Computed values

With r2SCAN meta-GGA, we obtain for LiBaHSe [P4/nmm, #129] a magnetic moment per atom of 0.00 μ_B/atom.
Calculations on Mn3CuP2 (manganese copper phosphide) [P-4m2, #115] with r2SCAN meta-GGA yield a magnetic moment per atom of 0.66 μ_B/atom.
Calculations on MgMnB4 [Cmmm] with r2SCAN meta-GGA yield a magnetic moment per atom of 0.00 μ_B/atom.
Calculations on cristobalite-type GaPO4 [C2221, #20] with DFT (PBE) yield a magnetic moment per atom of 0.00 μ_B/atom.